First-principles data

Calculations on SrFeRhP2 (I-4m2, tetragonal) with DFT-r2SCAN yield a calculated energy band gap of 0.0 eV.
With DFT-r2SCAN, we obtain for a chlorine substitutional on oxygen complexed with a hafnium substitutional on zirconium in monoclinic ZrO2 (P2_1/c, monoclinic) (remark: Cl_O–Hf_Zr(+3) has rearranged away from the named sites; the host may rearrange around Cl_O–Hf_Zr(+3)) a metastable triple donor level (+3/+2) above Ev of -0.15 eV.
Calculations on ScY2AlN4 (P2/m) with PET-OMAD-S (machine-learned potential) yield a softest optical mode frequency at q = 0 (negative if unstable) of -42.37 cm⁻¹.
With DFT-r2SCAN, we obtain for Sr3Rh2Sn7 (Cmmm, orthorhombic) a number of 4d electrons per rhodium atom in filled states of 8.6, a centroid of the occupied Rh 4d PDOS (EF = 0) of -2.50 eV, a number of 5s electrons per tin atom in filled states of 1.6, a centroid of the occupied Sn 5s PDOS (EF = 0) of -7.28 eV, a number of 5p electrons per tin atom in filled states of 2.9 and a centroid of the occupied Sn 5p PDOS (EF = 0) of -2.53 eV.
With HSE06+BSE, we obtain for NaHS (Cmme, orthorhombic) a ground-state direct-exciton binding energy of 1.113 eV, an excitation energy of the lowest-lying bright excitonic state of 3.374 eV and a n at 589 nm including e–h interaction of 2.008.
Calculations on phosphorus on the fluorine site in BaZnPF (P4/nmm, tetragonal) with r2SCAN with HSE06 band edges (remark: further charges may be stable) yield a number of singly occupied orbitals in the 0 charge state of 2 and a number of singly occupied orbitals in the -1 charge state of 1.
With DFT-PBEsol, we obtain for Sn3P4 (P-43m, cubic) (under 2 GPa) a calculated energy band gap of 0.5 eV.
With DFT-HSE06, we obtain for Ag6ZnF12 (R-3, rhombohedral) a calculated single-spin-channel band gap of 4.39 eV.